Calculated properties

Task: estimate the r²SCAN+U result for Mn(AsF₆)₂ (manganese(II) hexafluoroarsenate) (I-42d).
Answer: volume of the conventional unit cell 860.4 Å³ and number of atoms in the cell 60

Task: estimate the rVV10 result for Pd₂CaGeSi (P4/nmm).
Answer: volume of the conventional unit cell 189.8 Å³, number of formula units Z 2 and volume per atom 18.98 Å³

Q: What does r²SCAN+rVV10 give for LuAlCl₆ (lutetium aluminum chloride) (Pnn2)?
A: The volume of the conventional unit cell (16 atoms) is 374.4 Å³ and the volume per atom is 23.40 Å³.

Task: estimate the MACE-MPA-0 (machine-learned potential) result for Ca₂CuO₃ (dicalcium cuprate) (Immm).
Answer: volume of the conventional unit cell (12 atoms) 154.9 Å³ and volume per atom 12.90 Å³

Q: What does PET-OMat-S (machine-learned potential) give for Nb₅Te (niobium telluride) (Cmmm)?
A: The volume of the conventional unit cell (Z = 2) is 224.6 Å³.

Task: estimate the DFT (r2SCAN) result for Cs₂Cd₃ScF₁₂ (cesium cadmium scandium fluoride) (R-3m).
Answer: volume of the conventional unit cell (hexagonal axes) 1031 Å³ and number of atoms in the cell 54

Q: What does DFT-PBEsol give for YGaGe₂ (yttrium gallium germanide) (P4/mmm)?
A: The volume of the conventional unit cell is 76.18 Å³ and the number of atoms in the cell is 4.

Q: What does rigid-ion Morse (force field) give for Sr₄BaO₅ (strontium barium oxide) (I4/m)?
A: The volume of the conventional unit cell is 355.5 Å³ and the number of formula units Z is 2.

Q: What does r²SCAN+rVV10 give for Eu(OH)₃ (europium hydroxide) (P2₁/m)?
A: The volume of the conventional unit cell is 140.1 Å³ and the number of formula units Z is 2.

Task: estimate the r²SCAN+rVV10 result for SnSiO4 (P-421m).
Answer: volume of the conventional unit cell 117.0 Å³, number of formula units Z 2 and volume per atom 9.750 Å³

Q: What does r²SCAN+SOC give for RbAuS₂ (rubidium gold sulfide) (P4/mbm)?
A: The volume of the conventional unit cell (Z = 2) is 214.3 Å³.

Task: estimate the r²SCAN+rVV10 result for RaBiO2I (I41/amd).
Answer: volume of the conventional unit cell 1047 Å³ and number of formula units Z 8

Task: estimate the DFT (r2SCAN) result for AcHf₄N₆ (actinium hafnium nitride) (Cmcm).
Answer: volume of the conventional unit cell 581.2 Å³ and number of atoms in the cell 44

Task: estimate the DFT (r2SCAN) result for Ca3Hf2Ge (P21/m).
Answer: volume of the conventional unit cell (72 atoms) 2172 Å³

Q: What does r²SCAN+rVV10 give for LiBa₂BiTe (lithium barium bismuth telluride) (P6₃/mmc)?
A: The volume of the conventional unit cell (Z = 2) is 370.9 Å³.

Task: estimate the HSEsol result for Ga2PAs (Cm).
Answer: volume of the conventional unit cell 505.4 Å³ and number of formula units Z 6